Calculated properties

Calculations on the (0001) surface of CoIr2 (P-3m1) (12.7 Å film) with PW91 yield an electron work function of 5.27 eV.
Calculations on a sheet of NbS2 (two layers, turned 180°, S over a hollow) with PBE+D3(BJ) yield an electron work function of 6.09 eV.
Calculations on TiN (001) (d<sub>slab</sub> = 12.6 Å) with DFT-PBEsol yield an electron work function of 2.96 eV. Measurements on TiN (Fm-3m) find a work function of 4.5 eV (approximate value).
Calculations on SrLu<sub>11</sub>Ir<sub>12</sub> (001) (P4/mmm) with DFT-r2SCAN yield an electron work function of 1.83 eV.
With r2SCAN+rVV10, we obtain for Ir<sub>2</sub>TlP<sub>2</sub> (001) (I4/mmm) an electron work function of 3.31 eV.
Calculations on the (0001) surface of FeRu3 (P63/mmc) (6.2 Å film) with DFT (LDA) (remark: doubtful) yield an electron work function of 5.34 eV.
Calculations on the (001) surface of β-FeB (Pnma) (5.9 Å film) with DFT-r2SCAN (remark: doubtful) yield an electron work function of 4.67 eV. When FeB (Pnma) is measured, the work function is 3.6 eV.
With HSEsol, we obtain for PbSnSe<sub>2</sub> (11-20) (R-3m) (d<sub>slab</sub> = 6.4 Å) an electron work function of 4.43 eV.
Calculations on CoAsP (100) (P2<sub>1</sub>) (d<sub>slab</sub> = 15.6 Å) with DFT-PBE yield an electron work function of 4.97 eV.
With rVV10, we obtain for a sheet of In2Te3 an electron work function of 5.38 eV.
With RPBE, we obtain for CuO (101) (P4<sub>2</sub>/mmc) (d<sub>slab</sub> = 7.7 Å) an electron work function of 5.23 eV. Experimentally, CuO (C2/c) has a work function of 5.34 eV (photoemission).
Calculations on Co<sub>2</sub>HfSi<sub>2</sub> (100) (I4/mmm) (d<sub>slab</sub> = 7.4 Å) with DFT-PBEsol yield an electron work function of 4.66 eV.
With DFT-PBE, we obtain for trigonal BaSi<sub>2</sub> (10-11) (P-3m1) an electron work function of 3.10 eV.
With DFT (LDA), we obtain for a freestanding sheet of HfTaSe<sub>4</sub> an electron work function of 5.11 eV.
Calculations on KW<sub>2</sub>As<sub>2</sub> (001) (I4/mmm) with DFT-r2SCAN yield an electron work function of 1.70 eV.
With DFT-PBE, we obtain for hcp Re (10-10) an electron work function of 4.68 eV. In experiments on it, the work function is 5.1 eV ((10-10) face, textured ribbon).
With DFT-PBE, we obtain for Te substituting for As in a sheet of Fe2AsI (11.1% Te) (remark: doubtful) an electron work function of 5.11 eV.
Calculations on OsIr (001) (Pmma) with DFT-r2SCAN yield an electron work function of 5.36 eV.
With DFT-PBE, we obtain for a (10-10)-oriented film of ordered Ga<sub>0.5</sub>Al<sub>0.5</sub> (parent-cubic {211} orientation, thickness of about 8 Å, with replacement of the outermost aluminum by indium) an electron work function of 3.94 eV.
With DFT-PBEsol, we obtain for ZrGa2-type TiAl<sub>2</sub> (010) (d<sub>slab</sub> = 18.1 Å) an electron work function of 4.32 eV.
With DFT-r2SCAN, we obtain for Sn<sub>6</sub>As<sub>2</sub>P<sub>3</sub>S (100) (Cmmm) (a different cut) an electron work function of 4.34 eV.
Calculations on AcIr<sub>2</sub>B<sub>2</sub> (010) (Fddd) with DFT-PBE yield an electron work function of 3.71 eV.
Calculations on CaAu<sub>2</sub> (121) (Imma) with r2SCAN+rVV10 yield an electron work function of 3.58 eV.
Calculations on AuBe5-type ZrCu<sub>5</sub> (110) with r2SCAN+rVV10 yield an electron work function of 4.54 eV.
Calculations on ordered Hf<sub>0.5</sub>Ti<sub>0.5</sub>N (110) (P4/mmm) (d<sub>slab</sub> = 8.8 Å) with DFT-PBE yield an electron work function of 2.30 eV.
With RPBE, we obtain for a (11-20)-oriented layered LiCoO2 surface (#166) (5.6 Å film) an electron work function of 4.04 eV. Experiment gives LiCoO2 (R-3m) a work function of 4.36 eV (p-type).
Calculations on hexagonal close-packed Ni (10-10) (d<sub>slab</sub> = 12.9 Å) with DFT-PBE yield an electron work function of 4.94 eV. Measurements on Ni (Fm-3m) find a work function of 5.35 eV.
With DFT-PBE, we obtain for Co<sub>3</sub>As (111) (Pm-3m) (nonmagnetic calculation) an electron work function of 4.57 eV.
With DFT-PBE, we obtain for MoGeSi (110) (I4mm) (d<sub>slab</sub> = 4.6 Å) an electron work function of 4.27 eV.
With DFT-PBE, we obtain for B82-Zr<sub>2</sub>Al (11-20) (d<sub>slab</sub> = 4.9 Å) an electron work function of 3.42 eV.
Calculations on hexagonal CuS (11-20) with DFT-r2SCAN yield an electron work function of 5.46 eV.
Calculations on KRuAs (001) (P4/nmm) with r2SCAN+rVV10 yield an electron work function of 2.08 eV.